DFT results

According to PBEsol+DMFT, Ti2Co in I4/mmm (+2.4% uniaxial strain along [110], other dimensions held) has a highest long-lived on-site d-electron moment in the paramagnetic (PM) phase of 0.313 Bohr magnetons, a maximum equal-time d-shell moment of 1.651 Bohr magnetons and a quasiparticle mass renormalization of 1.406.
At the PBEsol+DMFT level, Pd3Cr in I4/mmm shows a highest long-lived on-site d-electron moment in the paramagnetic (PM) phase of 4.080 Bohr magnetons and a maximum equal-time d-shell moment of 4.211 Bohr magnetons.
According to PBEsol+DMFT, InZn2Ni6Sc3 in Immm has a highest long-lived on-site d-electron moment in the paramagnetic (PM) phase of 0.091 Bohr magnetons, a maximum equal-time d-shell moment of 0.980 Bohr magnetons and a quasiparticle mass renormalization of 1.249.
According to PBEsol+DMFT, MoV2TiO10 in P4 has a highest long-lived on-site d-electron moment in the paramagnetic (PM) phase of 0.016 Bohr magnetons and a maximum equal-time d-shell moment of 1.194 Bohr magnetons.
According to PBEsol+DMFT, In2Ni3Co3 in R3m has a highest long-lived on-site d-electron moment in the paramagnetic (PM) phase of 1.762 Bohr magnetons and a maximum equal-time d-shell moment of 1.932 Bohr magnetons.
According to PBEsol+DMFT, BiTiSe2(11-20) surface in P-6m2 (7.0 Å film) has a highest long-lived on-site d-electron moment in the paramagnetic (PM) phase of 0.323 Bohr magnetons, a maximum equal-time d-shell moment of 1.570 Bohr magnetons and a quasiparticle mass renormalization of 1.246.
According to PBEsol+DMFT, IrNiPd4 in Amm2 has a highest long-lived on-site d-electron moment in the paramagnetic (PM) phase of 0.803 Bohr magnetons and a maximum equal-time d-shell moment of 1.037 Bohr magnetons.
According to PBEsol+DMFT, Pb3Mn2Se3Te2 in R-3m has a highest long-lived on-site d-electron moment in the paramagnetic (PM) phase of 4.837 Bohr magnetons and a maximum equal-time d-shell moment of 4.854 Bohr magnetons.